[r2SCAN+rVV10 shifted to the HSE06 gap] ordered CsNaPS₃ (C2/m, #12): zero-frequency electronic refractive index = 1.93, ε_inf = 3.72, index of refraction n for 589 nm light = 1.99, Δn (long-wavelength limit) = 0.101, birefringence Δn at 589 nm = 0.108, Abbe coefficient = 21
[r2SCAN+rVV10 with HSE06 band edges] Au(111)–antimonene monolayer interface (remark: this method failed a lab check: a barrier's change between two contacts, against spectra): barrier height ΦBn = 0.771 eV, barrier height ΦBp = 0.698 eV
[r2SCAN with HSE06 band edges] Y₃TaO₇ (yttrium tantalum oxide) (C222₁, #20), Mg_Y defect, site 8c at 0.23 0.27 0.26 (remark: further charges may be stable): transition level ε(3+/2+) measured from the VBM = 0.55 eV, transition level ε(3+/2+) measured down from the CBM = 4.59 eV, transition level ε(2+/1+) measured from the VBM = 0.99 eV, transition level ε(2+/1+) measured down from the CBM = 4.15 eV, transition level ε(1+/1-) measured from the VBM = 1.06 eV, transition level ε(1+/1-) measured down from the CBM = 4.09 eV
[HSE06] Tl₂MnGeBr₆ (R-3, #148): theoretical VBM–CBM gap = 3.06 eV
[r2SCAN+rVV10] C₂₈H₂₄O₄ (P-1, #2): energy above the ground-state hull = 204 meV/atom, atomisation energy per atom = 5.18 eV per atom, mass density = 1.34 g/cc
[r²SCAN] Y3Cu4P4O2 (I4/mmm): K0 = 106 GPa
[r2SCAN+rVV10] cubic CsSnI₃ (Pm-3m, #221): mean Bader effective charge QB of Cs = 0.87 e, mean Bader effective charge QB of Sn = 0.96 e, mean Bader effective charge QB of I = -0.61 e
[r2SCAN+rVV10 shifted to the HSE06 gap] LiAcCl₄ (lithium actinium chloride) (I4₁/a, #88): zero-frequency electronic refractive index = 1.76, ε_inf = 3.11, index of refraction n for 589 nm light = 1.79, Δn (long-wavelength limit) = 0.018, birefringence Δn at 589 nm = 0.019, Abbe coefficient = 47
[HSE06] In₂F₃ (indium fluoride) (C2/m, #12), (010) surface plane, 8.6 Å film: theoretical Eg (direct) = 2.505 eV
[r2SCAN+rVV10] K2LaCl5 (Pnma): energy above the ground-state hull = 0.0 meV/atom, atomisation energy per atom = 4.20 eV per atom, mass density = 2.99 g/cc [lab value: density = 2.89 g/cm³ (Y2HfS5 type)]
[r²SCAN] CrAl2C2 (C2): magnetic moment = 0.00 Bohr magnetons per atom
[r2SCAN+rVV10 shifted to the HSE06 gap] C₂₀H₃₀MnN₁₆O₄S₂ (P-1, #2): zero-frequency electronic refractive index = 1.66, ε_inf = 2.75, index of refraction n for 589 nm light = 1.68, Δn (long-wavelength limit) = 0.194, birefringence Δn at 589 nm = 0.209, Abbe coefficient = 40